Calculated properties

Task: estimate the r²SCAN+U result for quadruple perovskite Mn7PrO12 [C2/m, no. 12].
Answer: wavelength (dip in reflectance) 610 nm and reflectance (dip in reflectance) 10 %